Simulation summary

We ran r²SCAN+rVV10 on CaIn2Se4 in Cccm (at 300 K) and found that its median mean free path of heat-carrying phonons is 15 nm, its median speed of heat-carrying phonons is 1.8 km/s and its median lifetime of heat-carrying phonons is 7.6 ps.